Task: estimate the r²SCAN+U result for monoclinic La₂NiRuO₆ (P2₁/c).
Answer: mean phonon frequency (La) 125 cm-1, mean phonon frequency (Ni) 222 cm-1, mean phonon frequency (Ru) 250 cm-1 and mean phonon frequency (O) 381 cm-1

Task: estimate the r²SCAN + spin-orbit coupling result for AgCrTaS4 (Imma).
Answer: magnetic anisotropy constant 0.18 MJ/m³, magnetic anisotropy field 1.5 T, magnetic hardness parameter 1.62, bound on the energy product 17 kJ/m³ and spin magnetisation 0.29 T

Task: estimate the r²SCAN+rVV10 result for hexagonal Co (0001)/zinc-blende AlSb (111)B, coincidence cell 2.
Answer: shortest distance across 2.40 Å and interface dipole -0.140 eV

Q: What does r2SCAN give for monoclinic ZnHgSe₂ (Cm)?
A: The density is 6.803 g/cm³, the mean distance to the nearest neighbour is 2.508 Å, the lattice constant a is 13.84 Å, the lattice constant b is 4.158 Å, the lattice constant c is 7.290 Å and the β of the conventional cell is 99.51 °.

Task: estimate the r²SCAN + spin-orbit coupling result for free holes in monoclinic Mg₇Si₈O₂₂(O₂) (C2/m) (remark: The holes are so heavy that they may hop rather than move in bands, which the calculation assumes).
Answer: Seebeck coefficient at 300 K (doping 1e+18 per cm³) 723 μV/K, Seebeck coefficient at 300 K (doping 1e+19 per cm³) 525 μV/K, Seebeck coefficient at 300 K (doping 1e+20 per cm³) 324 μV/K and Seebeck coefficient at 300 K (doping 1e+21 per cm³) 106 μV/K

Q: What does r²SCAN + spin-orbit coupling give for conduction-band electrons in monoclinic SrAl₄O₇ (C2/c)?
A: The Seebeck coefficient at 900 K (doping 1e+18 per cm³) is -530 μV/K, the Seebeck coefficient at 900 K (doping 1e+19 per cm³) is -334 μV/K and the Seebeck coefficient at 900 K (doping 1e+20 per cm³) is -152 μV/K.

Task: estimate the r²SCAN+D3(BJ) result for hexagonal Ca₂Cu₂NAs (P6̄m2).
Answer: density of states within about 0.2 eV of the Fermi level 0.080 states/eV per atom

Q: What does PET-OMat-S (machine-learned potential) give for tetragonal IrMo₄Al₅ (P4/mmm)?
A: The volume is 15.1 Å³/atom.

Task: estimate the r2SCAN result for MgZn2-type YbCd₂ (remark: metallic, and in good metals electrons carry most of the heat).
Answer: bulk over shear modulus 1.76, longitudinal sound speed 3.17 km/s, transverse sound speed 1.80 km/s, mean sound speed 2.00 km/s, Debye temperature 206 K and minimum lattice thermal conductivity 0.45 W/(m K)

Task: estimate the r2SCAN result for Rb4LiF6 (Cc).
Answer: other spins edge below the valence band top 0.00 eV and other spins edge above the conduction band bottom 4.88 eV

Q: What does PBEsol+DMFT give for tetragonal HfPd₉Ga₂ (P4/mmm) (on the lattice of HfPd9Sn2)?
A: The largest lasting moment of a d shell in the paramagnet is 0.031 μB, the largest instantaneous moment of a d shell is 0.689 μB and the mass enhancement of the quasiparticles is 1.019.

Task: estimate the r2SCAN result for rhombohedral RaSiH₆ (R3̄m).
Answer: nearest neighbours (Si–H) 1.60 Å and nearest neighbours (Ra–H) 2.75 Å

Task: estimate the r2SCAN result for half-Heusler MgNiSb (F4̄3m).
Answer: density 6.19 g/cm³, energy above competing phases -50 meV/atom, cohesive energy 3.41 eV/atom and states at Fermi level 0.48 per eV per atom

Q: What does r2SCAN give for LiBa2Sr2AlMo2O12 (I41/amd)?
A: The theoretical band gap is 2.34 eV.

Task: estimate the MN15 result for Sr2Au2MgO2Se2 (I4/mmm).
Answer: theoretical smallest direct gap 2.546 eV

Task: estimate the PBEsol result for orthorhombic Nb₂AsP (Pmn2₁).
Answer: shear modulus 88 GPa and Young's modulus 224 GPa